At the PET-OMat-S+D3(BJ) (machine-learned potential) level, Sc2S3 [C2/c] shows a conventional cell volume (20 atoms) of 408.8 Å³ and a volume per atom of 20.44 Å³.

According to MACE-MPA-0 (machine-learned potential), trigonal Sc<sub>2</sub>AlN<sub>3</sub> [P-3m1] has a conventional cell volume (Z = 1) of 63.04 Å³.

According to PBEsol, orthorhombic HfAlGe [Cmcm] has a conventional cell volume (12 atoms) of 209.1 Å³.

At the PBE level, NiAl [R-3m] shows a conventional cell volume (hexagonal axes) of 72.62 Å³ and a number of formula units Z of 3.

According to GFN1-xTB (tight binding), rhombohedral InAl<sub>3</sub>As<sub>4</sub> [R3m] has a conventional cell volume (hexagonal axes) of 545.6 Å³ and a number of formula units Z of 3.

At the PBEsol level, tetragonal PdRh<sub>2</sub>Zn [I-4m2] shows a conventional cell volume of 109.2 Å³ and a number of formula units Z of 2.

According to r²SCAN, Sr2NiRuO6 [P4/mbm] has a conventional cell volume of 232.4 Å³ and a number of formula units Z of 2.

At the r²SCAN level, orthorhombic Ba<sub>2</sub>PbTiO<sub>6</sub> [Amm2] shows a conventional cell volume (20 atoms) of 292.0 Å³ and a volume per atom of 14.60 Å³.